First-principles data

Formula & Space group & Method & Remark & Result & experiment \\
\hline
amorphous B62Ge20Ti18 oxide & - & r2SCAN+rVV10 & a learned potential made the glass & density 2.631 g/cm3; elastic modulus 36.522 GPa; mean coordination of the cations 3.536; mean bond length 1.565 Å; formation energy E$_{f}$ -2.475 eV/atom & - \\
Mg2CdSe3 & Cc & DFT-r2SCAN & - & density 4.065 g/cm3; average nearest-neighbour interatomic distance 2.586 Å; lattice constant a 7.355 Å; lattice parameter b 12.74 Å; unit-cell edge length c 7.361 Å; cell angle beta (conventional cell) 109.5 ° & - \\
Ba5Sr3 & Cmmm & DFT-r2SCAN & - & density 3.11 g/cm3 & - \\
y-Y$_{2}$Si$_{2}$O$_{7}$ & - & DFT-r2SCAN & - & density 4.06 g/cm3; energy above the convex hull of competing phases 6 meV atom⁻¹; atomization energy per atom 6.91 eV/atom & Y2Si2O7 (phase not stated): density = 4.06 g/cm³ \\
CrCoGe & P6$_{3}$/mmc & DFT-r2SCAN & - & density 8.14 g/cm3; energy above the convex hull of competing phases 41 meV atom⁻¹; atomization energy per atom 4.11 eV/atom; DOS at E$_{F}$ 0.73 per eV per atom & - \\
non-crystalline 76ZnO·24MgO & - & r2SCAN+rVV10 & a learned potential made the glass & density 4.88 g/cm3 & - \\
InCrF$_{6}$ & R$\bar{3}$ & r2SCAN+U & - & density 4.46 g/cm3; energy above the convex hull of competing phases -3 meV atom⁻¹ & - \\
Sc$_{5}$Ga$_{2}$O$_{2}$ & Imma & DFT-r2SCAN & - & density 4.14 g/cm3; energy above the convex hull of competing phases 71 meV atom⁻¹; atomization energy per atom 5.23 eV/atom; DOS at E$_{F}$ 0.50 per eV per atom & - \\
Zr$_{2}$PS$_{2}$ & R$\bar{3}$m & r2SCAN+rVV10 & - & density 4.40 g/cm3; energy above the convex hull of competing phases 36 meV atom⁻¹; atomization energy per atom 6.01 eV/atom; DOS at E$_{F}$ 0.34 per eV per atom & - \\
Sm2GeSi & Amm2 & DFT-r2SCAN & - & density 7.04 g/cm3; energy above the convex hull of competing phases 8 meV atom⁻¹; DOS at E$_{F}$ 0.53 per eV per atom & - \\
GdCu3O3 & P-4 & DFT-r2SCAN & - & density 6.78 g/cm3; energy above the convex hull of competing phases 72 meV atom⁻¹; atomization energy per atom 5.05 eV/atom & - \\
U2V2O11 & P21/c & DFT-r2SCAN & - & density 5.18 g/cm3; energy above the convex hull of competing phases 11 meV atom⁻¹; atomization energy per atom 6.33 eV/atom & U2V2O11 (monoclinic): density = 5.54 g/cm³ (X-ray density) \\